DFT results

| Compound | Symmetry | Functional | Remark | Net moment per formula unit [μB] |
|---|---|---|---|---|
| GeSiO4 | P3121 | r2SCAN+rVV10 | - | 0.00 |
| cubic Co$_2$TiSi | Fm$\bar{3}$m | DFT (PBE) | - | 2.0 |
| Ra2Pd2AuTl | Cm | DFT (r2SCAN) | - | 0.00 |
| orthorhombic Sr$_3$Cr$_{10}$O$_{16}$ | Cmm2 | r2SCAN+U | the magnetic order is undecided | 0.01 |
| cubic Ni$_3$Ga$_3$Si$_4$ | Im$\bar{3}$m | DFT (r2SCAN) | - | 0.00 |
| tetragonal Mn$_2$CoZn | P4mm | rev-vdW-DF2 | - | 6.51 |
| hexagonal MnS | P6$_3$/mmc | LDA (VWN) | not the ground state | 1.96 |
| tetragonal Rh$_3$AgZn$_4$ | P4/mmm | DFT (r2SCAN) | - | 0.00 |